Simulation summary

- hafnium zirconium zinc nitride Hf3ZrZn2N2 (space group Cm, No. 8): DFT-HSE06 calculated electronic band gap 0.00 eV
- CrFeP (space group Pnma): DFT-r2SCAN me* (DOS) 14 m0, NC (300 K) 1.3e+21 cm^-3, energy offset of the next same-spin conduction band 0.00 eV, hole mass 2.6 m0, hole density-of-states effective mass 3.9 m0, Nv at 300 K 1.9e+20 cm^-3
- strontium indium aluminum oxide Sr2InAlO5 (space group Cmc2_1, No. 36), 300 K: DFT-r2SCAN a-axis lattice thermal conductivity 8.3 W/(m·K), lattice thermal conductivity κl in the b direction 2.5 W/(m·K), lattice thermal conductivity κl in the c direction 3.2 W/(m·K)
- Y2Pd3ZnSi4 (space group P-4m2): DFT-r2SCAN worst-axis ρ0λ 31.9 ×10⁻¹⁶ Ω m²
- strontium calcium zinc selenide SrCa2ZnSe4 (space group Cmcm, No. 63): r²SCAN+rVV10 shifted to the HSE06 gap photon energy at which the direct absorption coefficient reaches 1 μm⁻¹ 3.01 eV, calculated blueshift of the absorption onset from the bandgap 0.30 eV, photon energy at which the direct absorption coefficient reaches 10 μm⁻¹ 3.92 eV, coefficient of direct absorption for 589 nm light 0.00 per μm, ideal solar cell efficiency η (thickness L = 0.5 μm, direct absorption) 4.3 %
- KInSb3P (space group Pnma, No. 62): DFT-HSE06 calculated electronic band gap 0.92 eV
- θ-Al2O3 (space group C2/m, No. 12), pair made of a substitutional Hf impurity at the Al site and a substitutional N impurity at the O site: DFT-HSE06 total magnetic moment in charge state +2 0 Bohr magnetons, total magnetic moment in charge state +1 1 Bohr magnetons, total magnetic moment in charge state 0 0 Bohr magnetons, total magnetic moment in charge state -1 1 Bohr magnetons, total magnetic moment in charge state -2 0 Bohr magnetons
- Ac2O2Se (space group P6_3/mmc, No. 194): r²SCAN+rVV10 calculated density 8.16 g/cm3, ΔE vs. competing phases 36 meV/atom, E_coh 6.59 eV atom⁻¹